Computed values

We ran DFT (r2SCAN) on ZnTa₅ (#123) and found that its energy above the convex hull is 54 meV atom⁻¹, its E_coh per atom is 6.88 eV/atom, its total density of states (TDOS) at E_F is 0.88 per eV per atom, its unrenormalised electronic heat capacity coefficient is 12.42 mJ/(mol K²), its ρ is 15.52 g cm⁻³ and its energy of formation including the spin-orbit interaction is -0.002 eV/atom. When Y3Fe2Al3O12 (Ia-3d) is calculated with r2SCAN+U, the S_vib at 50 K is 10 J/(mol K), the S_vib at 100 K is 58 J/(mol K), the S_vib at 200 K is 192 J/(mol K), the S_vib at 298 K is 320 J/(mol K), the S_vib at 600 K is 612 J/(mol K) and the S_vib at 1000 K is 852 J/(mol K). When AgCuTiF₈ (#156) (at a pressure of 4 GPa) is calculated with PBEsol+DMFT, the γ_el is 36.84 mJ/(mol K²). When RuPrBa₂O₆ (#12) is calculated with DFT (r2SCAN), the molar heat capacity at constant volume at 50 K is 56 J/(mol K), the molar heat capacity at constant volume at 100 K is 114 J/(mol K), the molar heat capacity at constant volume at 200 K is 178 J/(mol K), the molar heat capacity at constant volume at 298 K is 208 J/(mol K), the molar heat capacity at constant volume at 600 K is 237 J/(mol K) and the molar heat capacity at constant volume at 1000 K is 245 J/(mol K).